Calculations on zircon-type thulium orthovanadate (300 K) with DFT (r2SCAN) yield a cubic forces at classical thermal displacements percent of harmonic of 14, a four phonon percent of heat carrying phonons scattering of 6 and a tunnelling percent of conductivity of 5.
Calculations on NaAuF4 (I4/mcm) (at 300 K) with DFT (r2SCAN) yield a cubic forces at classical thermal displacements percent of harmonic of 19, a four phonon percent of heat carrying phonons scattering of 19 and a tunnelling percent of conductivity of 16.
Calculations on OsSbTe (P2₁/c) (600 K) with DFT (r2SCAN) yield a cubic forces at classical thermal displacements percent of harmonic of 16, a four phonon percent of heat carrying phonons scattering of 7 and a tunnelling percent of conductivity of 1.
With r2SCAN+rVV10, we obtain for TbAgTe₂ (P-42₁m) (300 K) a cubic forces at classical thermal displacements percent of harmonic of 23, a four phonon percent of heat carrying phonons scattering of 12 and a tunnelling percent of conductivity of 13.
With r2SCAN+rVV10, we obtain for 4H-SnS2 (P63mc) (at 300 K) a cubic forces at classical thermal displacements percent of harmonic of 15, a four phonon percent of heat carrying phonons scattering of 4 and a tunnelling percent of conductivity of 1.
Calculations on YScN₂ (R-3m) (600 K) with DFT (r2SCAN) yield a cubic forces at classical thermal displacements percent of harmonic of 15, a four phonon percent of heat carrying phonons scattering of 12 and a tunnelling percent of conductivity of 7.
Calculations on SnGe₃S₄ (Pm) (600 K) with r2SCAN+rVV10 yield a cubic forces at classical thermal displacements percent of harmonic of 26, a four phonon percent of heat carrying phonons scattering of 14 and a tunnelling percent of conductivity of 10.
Calculations on BiSiF₇ (P2₁) (300 K) with DFT (r2SCAN) yield a cubic forces at classical thermal displacements percent of harmonic of 15, a four phonon percent of heat carrying phonons scattering of 25 and a tunnelling percent of conductivity of 28.
With DFT (r2SCAN), we obtain for Mo₃B₂ (P4/mbm) (600 K) a cubic forces at classical thermal displacements percent of harmonic of 16, a four phonon percent of heat carrying phonons scattering of 13 and a tunnelling percent of conductivity of 1.
Calculations on Y₃AuO₆ (P-1) (600 K) with DFT (r2SCAN) yield a cubic forces at classical thermal displacements percent of harmonic of 20, a four phonon percent of heat carrying phonons scattering of 10 and a tunnelling percent of conductivity of 11.
With DFT (r2SCAN), we obtain for BaScSe₂F (P4/mmm) (300 K) a cubic forces at classical thermal displacements percent of harmonic of 19, a four phonon percent of heat carrying phonons scattering of 12 and a tunnelling percent of conductivity of 4.
Calculations on Pr2SiO4Te (Pbcm) (at 600 K) with DFT (r2SCAN) yield a cubic forces at classical thermal displacements percent of harmonic of 21, a four phonon percent of heat carrying phonons scattering of 15 and a tunnelling percent of conductivity of 21.
With DFT (r2SCAN), we obtain for Hf(AsO4)F (C2/m) (at 300 K) a cubic forces at classical thermal displacements percent of harmonic of 14, a four phonon percent of heat carrying phonons scattering of 11 and a tunnelling percent of conductivity of 8.
Calculations on AlB2-type chromium diboride (P6/mmm) (600 K) with DFT (r2SCAN) yield a cubic forces at classical thermal displacements percent of harmonic of 19, a four phonon percent of heat carrying phonons scattering of 11 and a tunnelling percent of conductivity of 0.00.
Calculations on SrMg(SO₄)₂ (R-3) (600 K) with DFT (r2SCAN) yield a cubic forces at classical thermal displacements percent of harmonic of 17, a four phonon percent of heat carrying phonons scattering of 27 and a tunnelling percent of conductivity of 38.
With DFT (r2SCAN), we obtain for cubic magnesium dioxide (600 K) a cubic forces at classical thermal displacements percent of harmonic of 27, a four phonon percent of heat carrying phonons scattering of 15 and a tunnelling percent of conductivity of 6.
Calculations on MnHfSnO₆ (P4₂nm) (600 K) with r2SCAN+U yield a cubic forces at classical thermal displacements percent of harmonic of 19, a four phonon percent of heat carrying phonons scattering of 7 and a tunnelling percent of conductivity of 9.
With DFT (r2SCAN), we obtain for Ca₂NI (P6₃/mmc) (600 K) a cubic forces at classical thermal displacements percent of harmonic of 23, a four phonon percent of heat carrying phonons scattering of 15 and a tunnelling percent of conductivity of 10.
With r2SCAN+rVV10, we obtain for HfSnO3 (R-3) (at 600 K) a cubic forces at classical thermal displacements percent of harmonic of 23, a four phonon percent of heat carrying phonons scattering of 10 and a tunnelling percent of conductivity of 5.
Calculations on YbClF (P4/nmm) (at 600 K) with DFT (r2SCAN) yield a cubic forces at classical thermal displacements percent of harmonic of 26, a four phonon percent of heat carrying phonons scattering of 15 and a tunnelling percent of conductivity of 11.
With DFT (r2SCAN), we obtain for Sm₄Ge₃S₁₂ (R3c) (300 K) a cubic forces at classical thermal displacements percent of harmonic of 17, a four phonon percent of heat carrying phonons scattering of 20 and a tunnelling percent of conductivity of 46.
With DFT (r2SCAN), we obtain for AuInS (P2₁/c) (600 K) a cubic forces at classical thermal displacements percent of harmonic of 28, a four phonon percent of heat carrying phonons scattering of 17 and a tunnelling percent of conductivity of 3.
Calculations on anti-CdI2-type dititanium monoxide (300 K) with DFT (r2SCAN) yield a cubic forces at classical thermal displacements percent of harmonic of 14, a four phonon percent of heat carrying phonons scattering of 4 and a tunnelling percent of conductivity of 0.00.
With DFT (r2SCAN), we obtain for CaAl₂As₂O₇ (R32) (600 K) a cubic forces at classical thermal displacements percent of harmonic of 21, a four phonon percent of heat carrying phonons scattering of 16 and a tunnelling percent of conductivity of 16.